Calculated properties

We ran r2SCAN+rVV10 and r2SCAN on selenium dioxide (SeO2) (P212121, no. 19) and found that its largest longitudinal e is 0.46 C/m², its largest longitudinal d is 16.3 pC/N, its largest shear d is 51.6 pC/N, its size of hydrostatic d is 0.0 pC/N, its largest longitudinal g is 158 mV m/N and its largest thickness coupling k2 is 4.2 %. When NaDyNiWO6 (P21, no. 4) is calculated with r2SCAN+U and HSE06, the largest longitudinal e is 0.67 C/m², the largest longitudinal d is 3.1 pC/N, the largest shear d is 6.8 pC/N, the size of hydrostatic d is 3.1 pC/N, the largest longitudinal g is 23.6 mV m/N and the largest thickness coupling k2 is 1.3 %. When CaMgIn4S8 (R3m) is calculated with DFT-r2SCAN, the largest longitudinal e is 0.49 C/m², the largest longitudinal d is 9.3 pC/N, the largest shear d is 14.7 pC/N, the size of hydrostatic d is 0.7 pC/N, the largest longitudinal g is 79.1 mV m/N and the largest thickness coupling k2 is 2.2 %. When lithium hexafluorosilicate (Li2SiF6) (P321, no. 150) is calculated with DFT-r2SCAN, the largest longitudinal e is 0.08 C/m², the largest longitudinal d is 1.1 pC/N, the largest shear d is 3.9 pC/N, the size of hydrostatic d is 0.0 pC/N, the largest longitudinal g is 20.8 mV m/N and the largest thickness coupling k2 is 0.1 %. We ran r2SCAN+U and HSE06 on Zn3MnFe8O16 (P-4m2, no. 115) and found that its largest longitudinal e is 0.11 C/m², its largest longitudinal d is 0.6 pC/N, its largest shear d is 1.1 pC/N, its size of hydrostatic d is 0.0 pC/N, its largest longitudinal g is 4.2 mV m/N and its largest thickness coupling k2 is 0.0 %. When CoMn2SiO4 (Cm, no. 8) is calculated with r2SCAN+U and HSE06, the largest longitudinal e is 0.62 C/m², the largest longitudinal d is 12.5 pC/N, the largest shear d is 14.4 pC/N, the size of hydrostatic d is 4.2 pC/N, the largest longitudinal g is 129 mV m/N and the largest thickness coupling k2 is 2.9 %. We ran DFT-r2SCAN on Mg2InNbN4 (Pmn21, no. 31) and found that its largest longitudinal e is 1.30 C/m², its largest longitudinal d is 12.5 pC/N, its largest shear d is 14.4 pC/N, its size of hydrostatic d is 2.6 pC/N, its largest longitudinal g is 96.5 mV m/N and its largest thickness coupling k2 is 7.9 %. We ran r2SCAN+rVV10 and r2SCAN on selenium monosulfide (SeS) (C2, no. 5) and found that its largest longitudinal e is 0.27 C/m², its largest longitudinal d is 17.6 pC/N, its largest shear d is 32.7 pC/N, its size of hydrostatic d is 4.1 pC/N, its largest longitudinal g is 269 mV m/N and its largest thickness coupling k2 is 4.8 %.